{"compound": "Li6Ca2N", "space_group": "P4/mmm", "method": "r²SCAN+rVV10", "average volume per atom [Å³/atom]": 22}